DFT results

We ran HSE06 with spin–orbit coupling on the interface of In$_x$Al$_{1-x}$As (x = 0.75) with InAs$_{1-x}$P$_x$ (x = 0.125) (substrate: InAs$_{0.875}$P$_{0.125}$(001)) and found that its CBM of InAs$_{0.875}$P$_{0.125}$ relative to In$_{0.75}$Al$_{0.25}$As is -0.261 eV, its VBM of In$_{0.75}$Al$_{0.25}$As relative to InAs$_{0.875}$P$_{0.125}$ is -0.040 eV, its calculated energy gap of In$_{0.75}$Al$_{0.25}$As is 0.719 eV and its calculated energy gap of InAs$_{0.875}$P$_{0.125}$ is 0.418 eV.